| Crystal | Symmetry | System | Theory | Result |
|---|---|---|---|---|
| rhombohedral Bi2HfBa | R-3m | - | PBEsol | lowest optical phonon frequency at Γ (imaginary shown as negative) 73.61 cm^-1 |
| rhombohedral Ga3InAsP3 | R3m | - | PBEsol | lowest optical phonon frequency at Γ (imaginary shown as negative) 48.44 cm^-1 |
| monoclinic GaV3O8 | Cm | -2.4% uniaxial strain along [010] | r²SCAN | lowest optical phonon frequency at Γ (imaginary shown as negative) 38.09 cm^-1 |
| hexagonal CrGe2 | P6_222 | - | PBEsol | lowest optical phonon frequency at Γ (imaginary shown as negative) 119.7 cm^-1 |
| cubic LuLiRb2F6 | Fm-3m | - | LDA | lowest optical phonon frequency at Γ (imaginary shown as negative) 78.42 cm^-1 |
| trigonal Y2LaNC2 | P-3m1 | +2% biaxial strain in the (0001) plane, other dimensions held | HSE06 | lowest optical phonon frequency at Γ (imaginary shown as negative) 91.53 cm^-1 |
| delta-Al3Pd2 | P-3m1 | - | optB88-vdW | lowest optical phonon frequency at Γ (imaginary shown as negative) 128.6 cm^-1 |
| monoclinic Ca2Pb2IBr7 | Cm | - | rVV10 | lowest optical phonon frequency at Γ (imaginary shown as negative) 22.28 cm^-1 |
| tetragonal Mg4Rb2KCsP4 | I4mm | - | PBEsol | lowest optical phonon frequency at Γ (imaginary shown as negative) 64.24 cm^-1; mean high-frequency relative permittivity 6.392; n_avg (long-wavelength limit, mean over directions) 2.528; birefringence n_∥ − n_⊥ relative to the optic axis -0.244 |
| rhombohedral Ag3Rb2FrSb2 | R-3m | - | PET-MAD-S 1.6 (machine-learned potential) | lowest optical phonon frequency at Γ (imaginary shown as negative) 31.76 cm^-1 |
| SrBiS2Cl | C2/m | on the lattice of CaBiS2Cl | r²SCAN | lowest optical phonon frequency at Γ (imaginary shown as negative) 27.05 cm^-1; mean high-frequency relative permittivity 5.434; n_avg (long-wavelength limit, mean over directions) 2.331 |
| monoclinic Al6CoWMo | P2 | - | PET-OMat-S (machine-learned potential) | lowest optical phonon frequency at Γ (imaginary shown as negative) -60.21 cm^-1 |